Calculated properties

Y2PdAg (P4/mmm) was studied in r²SCAN, where its reflectance (450 nm) equals 31 %, its reflectance (550 nm) equals 46 %, its reflectance (633 nm) equals 49 % and its reflectance (650 nm) equals 49 %. Within r²SCAN, YCoRu2C (P4/mmm) is found to have a resistivity times mean free path along worst axis of 21.0 ×10⁻¹⁶ Ω m². Within GGA-PBEsol, an InSb2Se(201) slab (P4/mmm) is found to have a surface energy of 0.36 J/m2. a-Si–Al–Y–O–N (23.8 at.% Si, 11.9 at.% Al, 2.7 at.% Y, 45.6 at.% O and 16 at.% N) was studied in r²SCAN (remark: a learned potential made the glass), where its formation energy equals -2.475 eV/atom.